{"compound": "M'-type YTaO4", "method": "revPBE+D3", "volume of the conventional unit cell [Å³]": 147.7, "number of formula units Z": 2}
{"compound": "α-Ti", "space_group": "P6_3/mmc, No. 194", "method": "DFT-HSE06", "cell volume V [Å³]": 34.37, "number of atoms in the cell": 2, "volume per atom [Å³]": 17.19}
{"compound": "W2RuB2", "space_group": "Immm", "method": "DFT-r2SCAN", "conventional cell volume [Å³]": 111.4, "number of atoms in the cell": 10, "volume per atom [Å³]": 11.14}
{"compound": "RuIrCo2", "space_group": "P4/mmm, No. 123", "method": "DFT-PBEsol", "conventional cell volume (4 atoms) [Å³]": 47.79}